First-principles data

Within r2SCAN+rVV10, Ge4Te3Se (P2/c) is found to have an energy above hull of 60 meV/atom, a cohesive energy of 3.36 eV/atom, a density of 6.04 g/cm³ and a formation energy with spin-orbit coupling of -0.046 eV/atom.
the rubidium potassium silver arsenide RbKAgAs (P2<sub>1</sub>/m) was studied in r2SCAN+rVV10, where its energy above hull equals 1 meV/atom, its cohesive energy equals 2.47 eV/atom and its density equals 4.18 g/cm³.
Within r2SCAN+U, NiTi<sub>2</sub>O<sub>10</sub>P<sub>2</sub> (P2<sub>1</sub>/c) is found to have an energy above hull of 0.0 meV/atom and a density of 3.63 g/cm³.
Within r2SCAN+U, the cesium uranium plutonium oxide CsUPuO<sub>6</sub> (Imma) is found to have an energy above hull of 52 meV/atom and a density of 6.79 g/cm³.
Within r2SCAN+U+rVV10, the cesium thallium iron bromide CsTlFeBr<sub>4</sub> (P2<sub>1</sub>/m) is found to have an energy above hull of 39 meV/atom, a density of 4.91 g/cm³ and a formation energy with spin-orbit coupling of -1.198 eV/atom.
Within r2SCAN+U, Ca1 Co1 Np1 O6 (P-31c) is found to have an energy above hull of 112 meV/atom and a density of 6.20 g/cm³.
Within r2SCAN+rVV10, K<sub>8</sub>O<sub>3</sub>I<sub>2</sub> (C2/m) is found to have an energy above hull of 68 meV/atom, a cohesive energy of 2.77 eV/atom, a density of 2.33 g/cm³ and a formation energy with spin-orbit coupling of -1.316 eV/atom.
Within r2SCAN+U, the manganese oxide MnO<sub>2</sub> (P4<sub>2</sub>/m) is found to have an energy above hull of 27 meV/atom and a density of 3.46 g/cm³. In the lab, MnO2 (pyrolusite, P42/mnm) shows a density of 5 g/cm³.
the scandium neptunium sulfide Sc<sub>3</sub>NpS<sub>6</sub> (P2<sub>1</sub>/m) was studied in DFT-r2SCAN, where its energy above hull equals 15 meV/atom, its cohesive energy equals 5.60 eV/atom, its density equals 4.53 g/cm³ and its formation energy with spin-orbit coupling equals -2.163 eV/atom.
PbGa2Br4 (Cmmm) was studied in r2SCAN+rVV10, where its energy above hull equals 124 meV/atom, its cohesive energy equals 2.85 eV/atom, its density equals 4.74 g/cm³ and its formation energy with spin-orbit coupling equals -0.647 eV/atom.
Within r2SCAN+U, Mo5O14 (P-1) is found to have an energy above hull of 6 meV/atom and a density of 4.09 g/cm³.
Within DFT-r2SCAN, the thallium actinium oxide TlAcO<sub>3</sub> (P2<sub>1</sub>/m) is found to have an energy above hull of 31 meV/atom, a cohesive energy of 5.02 eV/atom, a density of 8.15 g/cm³ and a formation energy with spin-orbit coupling of -2.176 eV/atom.
Within DFT-r2SCAN, K<sub>2</sub>ZrP<sub>2</sub>O<sub>8</sub> (P-3) is found to have an energy above hull of 0.0 meV/atom, a cohesive energy of 5.66 eV/atom and a density of 2.85 g/cm³.
the thallium silver platinum oxide Tl<sub>2</sub>Ag<sub>2</sub>PtO<sub>6</sub> (C2/m) was studied in DFT-r2SCAN, where its energy above hull equals 65 meV/atom, its cohesive energy equals 3.55 eV/atom, its density equals 8.58 g/cm³ and its formation energy with spin-orbit coupling equals -0.571 eV/atom.
Within r2SCAN+rVV10, the silver lead zirconium chloride Ag<sub>2</sub>PbZrCl<sub>8</sub> (P-1) is found to have an energy above hull of 45 meV/atom, a cohesive energy of 3.61 eV/atom, a density of 4.27 g/cm³ and a formation energy with spin-orbit coupling of -1.423 eV/atom.
Within r2SCAN+U+rVV10, the gallium vanadium chloride Ga<sub>2</sub>VCl<sub>8</sub> (C2/c) is found to have an energy above hull of 0.0 meV/atom and a density of 2.85 g/cm³.